Simulation summary

formula	theory	result
MoP(10-10)/Cu2MgSiSe4(010)	r2SCAN+rVV10	smallest cross-interface atomic separation 2.23 Å; interface dipole 0.871 eV
Fd-3m LaNi2(100) on C2/c SrSiO3(11-1)	r2SCAN+rVV10	smallest cross-interface atomic separation 2.30 Å; interface dipole -0.02 eV
P-6c2 BaTiSi3O9(0001) on Fd-3m C(111)	r2SCAN+rVV10	smallest cross-interface atomic separation 1.38 Å
tetragonal BaTiO3(100)/KrF2(101)	r2SCAN+rVV10	smallest cross-interface atomic separation 2.38 Å
Cu3TaS4(110)/Sb2Se3(101)	r2SCAN+rVV10	smallest cross-interface atomic separation 2.27 Å
Fd-3m YNi2(111) on P-3m1 CaMg2As2(0001)	r2SCAN+rVV10	smallest cross-interface atomic separation 2.31 Å
La2Sn2O7(100)/ZnO(11-20)	r2SCAN+rVV10	smallest cross-interface atomic separation 1.84 Å
Cu3VS4(100)/Rb2Se3(010)	r2SCAN+rVV10	smallest cross-interface atomic separation 2.28 Å
In(110)/GaSb(100), fit 4	r2SCAN+rVV10	smallest cross-interface atomic separation 2.65 Å
F-43m BN(100) on P-4m2 Ga2AsP(001) [zincblende (100)]	r2SCAN+rVV10	smallest cross-interface atomic separation 1.75 Å
PtCoO2(11-20)/Y2SiO5(10-1)	r2SCAN+rVV10	smallest cross-interface atomic separation 1.96 Å; interface dipole 0.0390 eV
Cu3TaS4(110)/BP(110)	r2SCAN+rVV10	smallest cross-interface atomic separation 1.96 Å
Tl(0001)/WS2(0001)	r2SCAN+rVV10	smallest cross-interface atomic separation 3.20 Å; interface dipole -0.742 eV
CoPt(001)/AlInP2(100) [zincblende (110)], fit 2	r2SCAN+rVV10	smallest cross-interface atomic separation 2.22 Å; interface dipole -0.328 eV
CrO2(110)/V3B4(001)	r2SCAN+rVV10	smallest cross-interface atomic separation 1.51 Å; contact potential difference Φ(CrO2) − Φ(V3B4) 1.95 eV
SiC2N4(100)/TlErS2(0001)	r2SCAN+rVV10	smallest cross-interface atomic separation 2.39 Å
MgSc2S4(100)/SrBi2Ta2O9(100)	r2SCAN+rVV10	smallest cross-interface atomic separation 1.99 Å; interface dipole 0.778 eV
Ta(110)/In2O3(110)	r2SCAN+rVV10	smallest cross-interface atomic separation 1.96 Å; interface dipole 0.994 eV
Ba2CaWO6(110)/tetragonal PbTiO3(210)	r2SCAN+rVV10	smallest cross-interface atomic separation 1.85 Å; interface dipole -2.04 eV
P-6m2 ZrTe(10-11) on Fm-3m NbN(100), fit 2	r2SCAN+rVV10	smallest cross-interface atomic separation 2.15 Å
PtSn(10-11)/SrS2(001)	r2SCAN+rVV10	smallest cross-interface atomic separation 2.38 Å; interface dipole -1.10 eV
NbP(103)/Bi4Ge3O12(110)	r2SCAN+rVV10	smallest cross-interface atomic separation 1.63 Å; interface dipole 0.43 eV
Pm-3m FeCo(110) on Pnma CaZrO3(001)	r2SCAN+rVV10	smallest cross-interface atomic separation 2.03 Å; interface dipole 2.20 eV
MnAl(101)/SrMg2N2(10-11)	r2SCAN+rVV10	smallest cross-interface atomic separation 1.90 Å; interface dipole 1.98 eV
P-3m1 Ag2F(10-10) on P42/mnm MgSb2O6(001)	r2SCAN+rVV10	smallest cross-interface atomic separation 2.03 Å; interface dipole -1.54 eV
TaAs2(20-1)/Pb2O3(10-1)	r2SCAN+rVV10	smallest cross-interface atomic separation 1.73 Å; interface dipole -0.02 eV
YCu5(10-10)/MgO(100)	r2SCAN+rVV10	smallest cross-interface atomic separation 2.36 Å; interface dipole 1.38 eV
IrSi(010)/Sb2Te3(0001)	r2SCAN+rVV10	smallest cross-interface atomic separation 2.60 Å; interface dipole 0.597 eV
I4/mmm SrGa4(112) on P63/mmc MoTe2(0001)	r2SCAN+rVV10	smallest cross-interface atomic separation 2.96 Å; interface dipole -0.341 eV
Fm-3m Ca(111) on Pmc21 AlGaN2(010) [wurtzite (10-10)], fit 2	r2SCAN+rVV10	smallest cross-interface atomic separation 2.41 Å; interface dipole -1.37 eV
P3221 SiO2(10-10) on Pmc21 AlGaN2(100) [wurtzite (11-20)]	r2SCAN+rVV10	smallest cross-interface atomic separation 1.74 Å
P41212 Ti5Si4(001) on I4/mmm Rb2HgO2(001)	r2SCAN+rVV10	smallest cross-interface atomic separation 1.75 Å; interface dipole 2.71 eV